* Ni1 P5 Ti2 (No. 62): DFT (r2SCAN) field gradient Vzz (Ni) -4.03 ×10²¹ V/m², field gradient's asymmetry (Ni) 0.15, quadrupole coupling size (Ni) 15.8 MHz, highest NQR line (Ni) 7.93 MHz
* Cl3 Ga1 Tl2 (No. 71): r2SCAN+rVV10 field gradient Vzz (Tl) 2.11 ×10²¹ V/m², field gradient's asymmetry (Tl) 0.39, field gradient Vzz (Ga) 1.31 ×10²¹ V/m², field gradient's asymmetry (Ga) 0.46, quadrupole coupling size (Ga) 5.42 MHz, highest NQR line (Ga) 2.80 MHz
* LaY2As3 (Immm): r2SCAN+rVV10 field gradient Vzz (La) -3.17 ×10²¹ V/m², field gradient's asymmetry (La) 0.07, quadrupole coupling size (La) 15.8 MHz, highest NQR line (La) 3.38 MHz, field gradient Vzz (Y) 1.46 ×10²¹ V/m², field gradient's asymmetry (Y) 0.01
* As2 Ca2 Co2 N1 (No. 12): DFT (r2SCAN) field gradient Vzz (Ca) -1.00 ×10²¹ V/m², field gradient's asymmetry (Ca) 0.31, quadrupole coupling size (Ca) 0.989 MHz, highest NQR line (Ca) 0.210 MHz, field gradient Vzz (Co) 3.86 ×10²¹ V/m², field gradient's asymmetry (Co) 0.97